compound & space group & case & functional & result \\
\hline
Co$_{3}$Si & I4/mcm, no. 140 & - & PBEsol+DMFT & electronic heat capacity coefficient γ 19.384 mJ/(mol K²) \\
Ni$_{6}$SiS$_{2}$ & I4mm, no. 107 & - & PBEsol+DMFT & electronic heat capacity coefficient γ 16.416 mJ/(mol K²) \\
Nd$_{2}$SnS$_{5}$ & Pbam, no. 55 & - & DFT (r2SCAN) & vibrational entropy (50 K) 24.8 J/(mol K); vibrational entropy (100 K) 80.8 J/(mol K); vibrational entropy (200 K) 180.8 J/(mol K); vibrational entropy (298 K) 251.2 J/(mol K); vibrational entropy (600 K) 384.8 J/(mol K); vibrational entropy (1000 K) 485.6 J/(mol K) \\
Fe7InN2 & Fm-3m & - & DFT (r2SCAN) & energy above hull 80 meV/atom; cohesive energy 4.46 eV/atom; states at Fermi level 0.68 per eV per atom; unenhanced Sommerfeld coefficient 16.1 mJ/(mol K²); density 7.78 g/cm³ \\
T′-La$_{2}$CuO$_{4}$ & I4/mmm, no. 139 & (100) biaxial strain, ε$_{∥}$ = -2.25%, ε$_{⊥}$ = 0 & PBEsol+DMFT & electronic heat capacity coefficient γ 2.814 mJ/(mol K²) \\
Ca$_{3}$Ni$_{2}$Ge$_{3}$ & Cmcm, no. 63 & - & DFT (r2SCAN) & energy above hull 36 meV/atom; cohesive energy 3.99 eV/atom; states at Fermi level 0.65 per eV per atom; unenhanced Sommerfeld coefficient 12.16 mJ/(mol K²); density 4.77 g/cm³ \\
Y4As2PTe & P2/m & - & r2SCAN+rVV10 & energy above hull 39 meV/atom; cohesive energy 5.50 eV/atom; states at Fermi level 0.21 per eV per atom; unenhanced Sommerfeld coefficient 4.00 mJ/(mol K²); density 5.50 g/cm³; formation energy with spin-orbit coupling -1.802 eV/atom \\
ScGaO & P$\bar{3}$, no. 147 & - & PET-MAD, harmonic, at constant volume, on a structure that the potential relaxed and DFT didn't & harmonic heat capacity at 298 K by a learned potential 63.9 J/(mol K) \\
Pr$_{3}$WO$_{6}$(BO$_{3}$) & P6$_{3}$, no. 173 & - & DFT (r2SCAN) & vibrational entropy (50 K) 21 J/(mol K); vibrational entropy (100 K) 76 J/(mol K); vibrational entropy (200 K) 186 J/(mol K); vibrational entropy (298 K) 279 J/(mol K); vibrational entropy (600 K) 480 J/(mol K); vibrational entropy (1000 K) 647 J/(mol K) \\
TiWO4 & P2/m & - & r2SCAN+U & isochoric heat capacity (50 K) 14.4 J/(mol K); isochoric heat capacity (100 K) 42.0 J/(mol K); isochoric heat capacity (200 K) 88.2 J/(mol K); isochoric heat capacity (298 K) 112.8 J/(mol K); isochoric heat capacity (600 K) 138.6 J/(mol K); isochoric heat capacity (1000 K) 145.2 J/(mol K) \\
PuIF & P4/nmm, no. 129 & - & r2SCAN+rVV10 & energy above hull 31 meV/atom; cohesive energy 4.56 eV/atom; states at Fermi level 0.71 per eV per atom; unenhanced Sommerfeld coefficient 5.01 mJ/(mol K²); density 9.03 g/cm³; formation energy with spin-orbit coupling -2.430 eV/atom \\
MnTi2SbO8 & Cmmm & - & r2SCAN+U & vibrational entropy (50 K) 7 J/(mol K); vibrational entropy (100 K) 36 J/(mol K); vibrational entropy (200 K) 118 J/(mol K); vibrational entropy (298 K) 196 J/(mol K); vibrational entropy (600 K) 371 J/(mol K); vibrational entropy (1000 K) 515 J/(mol K) \\
Sr3Ni2As4 & C2/m & - & DFT (r2SCAN) & energy above hull 64 meV/atom; cohesive energy 3.82 eV/atom; states at Fermi level 0.43 per eV per atom; unenhanced Sommerfeld coefficient 9.09 mJ/(mol K²); density 5.56 g/cm³ \\
FeRuIr$_{2}$ & Pmmm, no. 47 & - & DFT (r2SCAN) & energy above hull 59 meV/atom; cohesive energy 6.37 eV/atom; states at Fermi level 0.78 per eV per atom; unenhanced Sommerfeld coefficient 7.32 mJ/(mol K²); density 16.56 g/cm³; formation energy with spin-orbit coupling -0.072 eV/atom \\
TiRuIrGa & F$\bar{4}$3m, no. 216 & - & PET-OMAD-S (machine-learned potential) & lowest optical phonon at the zone centre (negative if imaginary) 192.4 cm⁻¹; mean linear thermal expansion coefficient at 300 K 7.853 10⁻⁶/K; mean Grüneisen parameter at 300 K 1.918; heat capacity at constant pressure at 300 K 93.68 J/(mol K); entropy at 298.15 K 116.60 J/(mol K) \\
TaNb$_{2}$Se$_{4}$S$_{2}$ & Cm, no. 8 & - & r2SCAN+rVV10 & energy above hull 13 meV/atom; cohesive energy 5.38 eV/atom; states at Fermi level 0.19 per eV per atom; unenhanced Sommerfeld coefficient 4.05 mJ/(mol K²); density 6.40 g/cm³; formation energy with spin-orbit coupling -1.058 eV/atom \\